* In2P2Sr (space group R-3m): GGA-PBEsol unit cell volume (hexagonal axes) 385.9 Å³, number of atoms in the cell 15
* Mo3S5Se3Sn (space group P3m1): optB88-vdW unit cell volume (Z = 1) 249.4 Å³
* fluorite-type platinum dialuminide: LAK unit cell volume (12 atoms) 207.8 Å³
* orthorhombic holmium orthoferrite: HSEsol unit cell volume 216.2 Å³, number of formula units Z 4
* w-BN (space group P63mc): GGA-PBEsol unit cell volume (Z = 2) 23.54 Å³, volume per atom 5.885 Å³
* HfTaNbC3 (space group I4mm): HSE06 hybrid DFT unit cell volume 137.4 Å³, number of atoms in the cell 12
* CrP4 (space group C2/c): HSE06+D3 unit cell volume 297.2 Å³, number of formula units Z 4
* AlIn3O6 (space group R3): DFT-LDA unit cell volume (hexagonal axes) 338.0 Å³, number of formula units Z 3
* AuGaPAs (space group P3m1): GGA-PBEsol unit cell volume 86.16 Å³, number of formula units Z 1
* CaTi5O11 (space group Pnma): HSE06 hybrid DFT unit cell volume (68 atoms) 801.0 Å³
* GeHfTe (space group P4/nmm): r2SCAN meta-GGA unit cell volume 142.0 Å³, number of atoms in the cell 6, volume per atom 23.67 Å³
* Co5Mn (space group P-62m): r2SCAN meta-GGA unit cell volume 67.50 Å³, number of atoms in the cell 6
* CrCuF6K2 (space group Fm-3m): r2SCAN+rVV10 unit cell volume (Z = 4) 532.8 Å³, volume per atom 13.32 Å³
* AgIr2Zn3 (space group Cmmm): SOGGA unit cell volume 164.5 Å³, number of formula units Z 2
* Al4Ba (space group I4/mmm): GGA-PBEsol unit cell volume 229.1 Å³, number of formula units Z 2
* Al2FeHf2Ir2Ni (space group P-4m2): PET-OMat-S (machine-learned potential) unit cell volume (Z = 1) 119.3 Å³
* Co2Pt (space group C2/m): r2SCAN meta-GGA unit cell volume (Z = 4) 149.9 Å³, volume per atom 12.49 Å³
* Li9Al4 (space group P-1): GGA-PBE unit cell volume (13 atoms) 216.9 Å³, volume per atom 16.68 Å³
* Y3NbO7 (space group P1): r2SCAN meta-GGA unit cell volume (22 atoms) 288.2 Å³
* potassium azide (space group C2/m): DFT-LDA unit cell volume 146.8 Å³, number of atoms in the cell 8
* β-silicon nitride (space group P63/m): DFT-LDA unit cell volume 143.3 Å³, number of formula units Z 2
* Ir2Sc4Zn (space group R-3m): GGA-PBEsol unit cell volume (hexagonal axes) 389.9 Å³, number of formula units Z 3
* Ca3Mn5O24Sr5Ti3 (space group P1): r2SCAN+U unit cell volume 443.6 Å³, number of atoms in the cell 40, volume per atom 11.09 Å³
* Ge2O5Sr (space group Pbam): r2SCAN meta-GGA unit cell volume (Z = 4) 370.9 Å³, volume per atom 11.59 Å³
* spinel CoFe2O4 (space group Fd-3m): r2SCAN meta-GGA unit cell volume (Z = 8) 596.5 Å³
* In2PdNi (space group P4/mmm): GGA-PBEsol unit cell volume (4 atoms) 64.47 Å³
* BHf5In3 (space group P63/mcm): r2SCAN meta-GGA unit cell volume (18 atoms) 359.3 Å³
* Nb (space group Im-3m): WC unit cell volume (2 atoms) 35.06 Å³
* cubic indium nitride: r2SCAN meta-GGA unit cell volume (8 atoms) 125.3 Å³
* cubic perovskite barium zirconate: MACE-MPA-0+D3(BJ) (machine-learned potential) unit cell volume (5 atoms) 75.86 Å³
* At2Zn (space group C2/c): HSE06+D3 unit cell volume (Z = 4) 520.5 Å³
* BiCaF8Sb (space group Cm): r2SCAN+D3(BJ) unit cell volume (22 atoms) 328.9 Å³